DFT results

r2SCAN meta-GGA gives monoclinic MgAg4In (C2/m, #12) an intraband plasma frequency of 7.94 eV, a root mean square (RMS) electron velocity on the Fermi surface of 13.2 ×10⁵ m/s, a ρλ of 10.5 ×10⁻¹⁶ Ω m², a lowest Drude plasma frequency of 7.70 eV, a plasma frequency along the direction where it is highest of 8.38 eV and an electrical resistivity times electron mean free path (ρ·λ) for transport along the best axis of 9.66 ×10⁻¹⁶ Ω m².
r2SCAN meta-GGA gives La8Ge5Sb (I-4) an intraband plasma frequency of 1.30 eV, a root mean square (RMS) electron velocity on the Fermi surface of 1.59 ×10⁵ m/s, a ρλ of 51.7 ×10⁻¹⁶ Ω m², a lowest Drude plasma frequency of 1.06 eV, a plasma frequency along the direction where it is highest of 1.69 eV and an electrical resistivity times electron mean free path (ρ·λ) for transport along the best axis of 33.7 ×10⁻¹⁶ Ω m².
r²SCAN+rVV10 predicts that trigonal SnTe2 (P-3m1, #164) has an intraband plasma frequency of 2.19 eV, a root mean square (RMS) electron velocity on the Fermi surface of 4.35 ×10⁵ m/s, a ρλ of 49.1 ×10⁻¹⁶ Ω m², a lowest Drude plasma frequency of 2.02 eV, a plasma frequency along the direction where it is highest of 2.48 eV and an electrical resistivity times electron mean free path (ρ·λ) for transport along the best axis of 37.0 ×10⁻¹⁶ Ω m².
r2SCAN meta-GGA gives tetragonal Hf9Ni11 (I4/m, #87) an intraband plasma frequency of 2.47 eV, a root mean square (RMS) electron velocity on the Fermi surface of 2.69 ×10⁵ m/s, a ρλ of 22.9 ×10⁻¹⁶ Ω m², a lowest Drude plasma frequency of 2.45 eV, a plasma frequency along the direction where it is highest of 2.51 eV and an electrical resistivity times electron mean free path (ρ·λ) for transport along the best axis of 22.6 ×10⁻¹⁶ Ω m².
r2SCAN meta-GGA gives orthorhombic Sc6Ni2Ru (Immm, #71) an intraband plasma frequency of 1.70 eV, a root mean square (RMS) electron velocity on the Fermi surface of 1.64 ×10⁵ m/s, a ρλ of 30.8 ×10⁻¹⁶ Ω m², a lowest Drude plasma frequency of 1.40 eV, a plasma frequency along the direction where it is highest of 1.87 eV and an electrical resistivity times electron mean free path (ρ·λ) for transport along the best axis of 27.6 ×10⁻¹⁶ Ω m².
r2SCAN meta-GGA predicts that tetragonal Y2Pd9Pt (P4/mmm, #123) has an intraband plasma frequency of 3.50 eV, a root mean square (RMS) electron velocity on the Fermi surface of 3.34 ×10⁵ m/s, a ρλ of 17.5 ×10⁻¹⁶ Ω m², a lowest Drude plasma frequency of 2.19 eV, a plasma frequency along the direction where it is highest of 4.00 eV and an electrical resistivity times electron mean free path (ρ·λ) for transport along the best axis of 14.2 ×10⁻¹⁶ Ω m².
r2SCAN meta-GGA predicts that tetragonal BaZrPt (P4/nmm, #129) has an intraband plasma frequency of 3.59 eV, a root mean square (RMS) electron velocity on the Fermi surface of 3.98 ×10⁵ m/s, a ρλ of 15.8 ×10⁻¹⁶ Ω m², a lowest Drude plasma frequency of 2.86 eV, a plasma frequency along the direction where it is highest of 3.91 eV and an electrical resistivity times electron mean free path (ρ·λ) for transport along the best axis of 13.5 ×10⁻¹⁶ Ω m².
r²SCAN+rVV10 predicts that rhombohedral BaYTe2 (R-3m, #166) has an intraband plasma frequency of 3.78 eV, a root mean square (RMS) electron velocity on the Fermi surface of 6.44 ×10⁵ m/s, a ρλ of 23.1 ×10⁻¹⁶ Ω m², a lowest Drude plasma frequency of 3.52 eV, a plasma frequency along the direction where it is highest of 3.90 eV and an electrical resistivity times electron mean free path (ρ·λ) for transport along the best axis of 21.8 ×10⁻¹⁶ Ω m².
r2SCAN meta-GGA gives tetragonal BaAu3As (I4mm, #107) an intraband plasma frequency of 3.61 eV, a root mean square (RMS) electron velocity on the Fermi surface of 6.04 ×10⁵ m/s, a ρλ of 25.5 ×10⁻¹⁶ Ω m², a lowest Drude plasma frequency of 3.07 eV, a plasma frequency along the direction where it is highest of 4.50 eV and an electrical resistivity times electron mean free path (ρ·λ) for transport along the best axis of 19.0 ×10⁻¹⁶ Ω m².
r2SCAN meta-GGA gives HfTiRu2 (Fm-3m) an intraband plasma frequency of 3.19 eV, a root mean square (RMS) electron velocity on the Fermi surface of 6.41 ×10⁵ m/s and a ρλ of 32.9 ×10⁻¹⁶ Ω m².
r2SCAN meta-GGA gives Sc2Pd3Ga2 (C2/m) an intraband plasma frequency of 3.90 eV, a root mean square (RMS) electron velocity on the Fermi surface of 4.45 ×10⁵ m/s, a ρλ of 15.8 ×10⁻¹⁶ Ω m², a lowest Drude plasma frequency of 3.60 eV, a plasma frequency along the direction where it is highest of 4.11 eV and an electrical resistivity times electron mean free path (ρ·λ) for transport along the best axis of 14.9 ×10⁻¹⁶ Ω m².
r2SCAN meta-GGA predicts that hexagonal SrCaPt2 (P-6m2, #187) has an intraband plasma frequency of 3.86 eV, a root mean square (RMS) electron velocity on the Fermi surface of 6.41 ×10⁵ m/s, a ρλ of 22.8 ×10⁻¹⁶ Ω m², a lowest Drude plasma frequency of 2.63 eV, a plasma frequency along the direction where it is highest of 5.55 eV and an electrical resistivity times electron mean free path (ρ·λ) for transport along the best axis of 11.9 ×10⁻¹⁶ Ω m².
r2SCAN meta-GGA predicts that MgGa2Al6 (C2/m) has an intraband plasma frequency of 9.16 eV, a root mean square (RMS) electron velocity on the Fermi surface of 12.3 ×10⁵ m/s, a ρλ of 7.68 ×10⁻¹⁶ Ω m², a lowest Drude plasma frequency of 8.80 eV, a plasma frequency along the direction where it is highest of 9.63 eV and an electrical resistivity times electron mean free path (ρ·λ) for transport along the best axis of 6.98 ×10⁻¹⁶ Ω m².
r2SCAN meta-GGA predicts that hexagonal MnSn (P6/mmm, #191) has an intraband plasma frequency of 2.43 eV, a root mean square (RMS) electron velocity on the Fermi surface of 3.27 ×10⁵ m/s, a ρλ of 30.4 ×10⁻¹⁶ Ω m², a lowest Drude plasma frequency of 2.19 eV, a plasma frequency along the direction where it is highest of 2.86 eV and an electrical resistivity times electron mean free path (ρ·λ) for transport along the best axis of 25.8 ×10⁻¹⁶ Ω m².
r2SCAN meta-GGA gives Sr4CaAu5 (P4/mmm) an intraband plasma frequency of 5.62 eV, a root mean square (RMS) electron velocity on the Fermi surface of 6.93 ×10⁵ m/s, a ρλ of 11.8 ×10⁻¹⁶ Ω m², a lowest Drude plasma frequency of 5.59 eV, a plasma frequency along the direction where it is highest of 5.63 eV and an electrical resistivity times electron mean free path (ρ·λ) for transport along the best axis of 11.4 ×10⁻¹⁶ Ω m².
r2SCAN meta-GGA predicts that HfTi3Nb (P-1) has an intraband plasma frequency of 2.48 eV, a root mean square (RMS) electron velocity on the Fermi surface of 1.92 ×10⁵ m/s, a ρλ of 16.8 ×10⁻¹⁶ Ω m², a lowest Drude plasma frequency of 2.01 eV, a plasma frequency along the direction where it is highest of 2.77 eV and an electrical resistivity times electron mean free path (ρ·λ) for transport along the best axis of 14.4 ×10⁻¹⁶ Ω m².